Ba$_8$CaAl$_{12}$GeO$_{24}$ (space group Pm$\bar{3}$m) / DFT-r2SCAN / magnetic moment per formula unit: 0.00 μB